Computed values

r2SCAN gives chromic sulphate (Cr2(SO4)3) (space group R-3, rhombohedral) a magnetic moment of 0.00 μB/formula unit. r2SCAN+rVV10 gives Co4Ti3Ni (space group Im-3m, cubic) (remark: another spin order may be lower) a magnetic moment of 2.82 μB per formula unit. PBE predicts that La5Pt3 (space group I4/mcm, tetragonal) has a total spin moment of 0.00 μB per formula unit. r2SCAN+D4 gives Y2GeTe7 (space group Cmmm, orthorhombic) a total magnetic moment per formula unit of 0.00 μB. r2SCAN gives Nb4VN6 (space group P-31m, trigonal) (remark: the magnetic order is undecided) a magnetic moment of 1.01 μB per formula unit. r2SCAN predicts that K5Co8S10 (space group P1, triclinic) has a net moment of 5.00 μB/formula unit. PBEsol+SOC gives ScMn5 (space group F-43m, cubic) (remark: not the ground state) a net magnetic moment of 8.95 μB per formula unit. r2SCAN predicts that VRe6B3 (space group P63mc) has a magnetic moment per formula unit of 0.00 μB.